Simulation summary

At the PBEsol+DMFT level, trigonal TiCo2AsP [P3m1] (1/1 superlattice) shows an electronic heat capacity coefficient γ of 15.015 mJ/(mol K²).
According to PBEsol+DMFT, orthorhombic HfCo6Ga5 [Cmmm] has an electronic heat capacity coefficient γ of 39.16 mJ/(mol K²).
At the PBEsol+DMFT level, La2Ni4ZnAl3 [P-4m2] shows an electronic heat capacity coefficient γ of 21.27 mJ/(mol K²).
According to PBEsol+DMFT, the (001) face of monoclinic CoNi [C2/m] (t_film = 7.5 Å) has an electronic heat capacity coefficient γ of 60.58 mJ/(mol K²).
According to PBEsol+DMFT, monoclinic NiTlS [C2/m] has an electronic heat capacity coefficient γ of 2.379 mJ/(mol K²).
At the PBEsol+DMFT level, trigonal Co2SnGe2 [P-3m1] shows an electronic heat capacity coefficient γ of 12.255 mJ/(mol K²).
According to PBEsol+DMFT, orthorhombic vanadium(IV) carbide (VC) [Cmcm] has an electronic heat capacity coefficient γ of 2.848 mJ/(mol K²). Experiment gives VC (Fm-3m) a Sommerfeld coefficient of 3.14 mJ/(mol K²) (nearly stoichiometric composition).
According to PBEsol+DMFT, tetragonal SrCo2Ge2 [I4/mmm] has an electronic heat capacity coefficient γ of 6.110 mJ/(mol K²).
At the PBEsol+DMFT level, tetragonal YRhSi [P4/nmm] shows an electronic heat capacity coefficient γ of 5.118 mJ/(mol K²).
According to PBEsol+DMFT, orthorhombic YCo2SiAs [Fmm2] has an electronic heat capacity coefficient γ of 18.295 mJ/(mol K²).
At the PBEsol+DMFT level, MgYNi4 [F-43m] shows an electronic heat capacity coefficient γ of 14.304 mJ/(mol K²).
According to PBEsol+DMFT, the (11-20) face of rhombohedral Ba2RhNi [R3m] (t_film = 6.4 Å) has an electronic heat capacity coefficient γ of 16.700 mJ/(mol K²).
According to PBEsol+DMFT, the (10-10) face of trigonal Ti5Co7 [P-3m1] (t_film = 4.1 Å) has an electronic heat capacity coefficient γ of 88.66 mJ/(mol K²).
According to PBEsol+DMFT, MgNi6As3P [P-6m2] has an electronic heat capacity coefficient γ of 16.20 mJ/(mol K²).
At the PBEsol+DMFT level, trigonal NiSiP2 [P3m1] shows an electronic heat capacity coefficient γ of 3.960 mJ/(mol K²).
At the PBEsol+DMFT level, Ba2NiCuAs2 [P-6m2] (on the lattice of Ba2NiAuAs2) shows an electronic heat capacity coefficient γ of 17.520 mJ/(mol K²).
According to PBEsol+DMFT, tetragonal Si3Ni2 [I4/mmm] has an electronic heat capacity coefficient γ of 5.020 mJ/(mol K²).
According to PBEsol+DMFT, tetragonal Ni3Pd [I4/mmm] (keeping the Pt3Pd lattice) has an electronic heat capacity coefficient γ of 220.20 mJ/(mol K²).
At the PBEsol+DMFT level, SmRhP [I41md] shows an electronic heat capacity coefficient γ of 3.555 mJ/(mol K²).
At the PBEsol+DMFT level, the (10-11) face of hexagonal vanadium diboride (VB2) (t_film = 15.6 Å) shows an electronic heat capacity coefficient γ of 2.871 mJ/(mol K²).
At the PBEsol+DMFT level, rhombohedral Ni3In2Se2 [R-3m] (at 16 GPa) shows an electronic heat capacity coefficient γ of 9.744 mJ/(mol K²).
At the PBEsol+DMFT level, orthorhombic TiNiP [Pnma] shows an electronic heat capacity coefficient γ of 5.505 mJ/(mol K²).
At the PBEsol+DMFT level, Sc6Co3AsP2 [C2] shows an electronic heat capacity coefficient γ of 30.38 mJ/(mol K²).
At the PBEsol+DMFT level, tetragonal TiNi4 [I4/m] shows an electronic heat capacity coefficient γ of 24.150 mJ/(mol K²).